Formula  Symmetry  Functional  Result
Ba₂KO₆Br  R3̄  WC  cell volume V (hexagonal axes) 449.9 Å³; number of formula units Z 3
NaLi2InP2  P-3m1  PET-OMat-S+D3(BJ) (machine-learned potential)  unit cell volume 98.39 Å³; number of formula units Z 1
dicalcium silicate  Pna2₁  r²SCAN  unit cell volume (Z = 8) 689.4 Å³
Al₂YLaO₆  R32  GGA-PBE  volume of the unit cell (hexagonal axes) 325.0 Å³; number of atoms in the cell 30; volume per atom 10.83 Å³